Calculated properties

orthorhombic MgSiN<sub>2</sub>, XPS N 1s signal by hybrid DFT (HSE06) → core-electron binding energy (CEBE) measured from the VB top 394.17 eV
ferroelectric LiTaO<sub>3</sub> (space group #161), XPS Ta 4f signal, reference: tantalum, in space group 229 by DFT (r2SCAN) → core-electron binding energy (CEBE) measured from the VB top 23.22 eV, core-level shift (CLS) 1.62 eV, initial-state contribution to the binding energy shift -0.27 eV, core-level shift due to final-state effects 1.88 eV
A-phase VO<sub>2</sub> (space group #130), XPS O 1s signal by hybrid DFT (HSE06) → core-electron binding energy (CEBE) measured from the VB top 527.79 eV
Zn8Se7S (space group F-43m), S 2p3/2 core level by hybrid DFT (HSE06) → core-electron binding energy (CEBE) measured from the VB top 160.71 eV
c-Zr<sub>3</sub>N<sub>4</sub>, XPS N 1s signal, reference: TiN, in space group 225 by DFT (r2SCAN) → core-electron binding energy (CEBE) measured from the VB top 395.30 eV, core-level shift (CLS) -1.87 eV, initial-state contribution to the binding energy shift -2.10 eV, core-level shift due to final-state effects 0.23 eV
alpha-Si<sub>3</sub>N<sub>4</sub>, XPS N 1s signal, reference: TiN, in space group 225 by DFT (r2SCAN) → core-electron binding energy (CEBE) measured from the VB top 396.24 eV, core-level shift (CLS) -0.93 eV, initial-state contribution to the binding energy shift -2.83 eV, core-level shift due to final-state effects 1.90 eV
AgCdInS3 (space group Cm), S 2p3/2 core level by hybrid DFT (HSE06) → core-electron binding energy (CEBE) measured from the VB top 160.80 eV
monoclinic SrBiO<sub>3</sub>, XPS Sr 3d5/2 signal by hybrid DFT (HSE06) → core-electron binding energy (CEBE) measured from the VB top 130.88 eV
In<sub>7</sub>AlAs<sub>8</sub> (space group #216), XPS As 3d5/2 signal by hybrid DFT (HSE06) → core-electron binding energy (CEBE) measured from the VB top 39.75 eV
InVO<sub>4</sub> (space group #12), XPS In 3d5/2 signal by hybrid DFT (HSE06) → core-electron binding energy (CEBE) measured from the VB top 439.59 eV
In2AsP (space group I-42d), As 3d core level, reference: arsenic, in space group 166 by DFT (r2SCAN) → core-electron binding energy (CEBE) measured from the VB top 40.08 eV, core-level shift (CLS) -1.62 eV, initial-state contribution to the binding energy shift -1.83 eV, core-level shift due to final-state effects 0.21 eV
PbSnTe2 (space group P4/mmm), Te 3d5/2 core level by hybrid DFT (HSE06) → core-electron binding energy (CEBE) measured from the VB top 569.63 eV